Simulation summary

crystal & symmetry & theory & shortest H–neighbor distance in the first coordination shell [angstrom] & longest center-to-vertex distance in the H coordination polyhedron [angstrom] \\
\hline
C9H9ClO3 & P21 & r²SCAN+D3(BJ) & 1.008 & 1.092 \\